Calculated properties

DFT-r2SCAN predicts that monoclinic F₆NaPuTl₂ (No. 12) has a magnetisation of 0.32 T. r²SCAN+U predicts that Pb8Fe3F24 (P-1) has a magnetisation of 0.14 T. r²SCAN+U predicts that TlBe2MoF8 (R-3) has a magnetisation of 0.21 T. r²SCAN+rVV10 gives tetragonal GeNiOPo (No. 129) a magnetisation of 0.039 T and a spin polarisation at Fermi level of 17 %.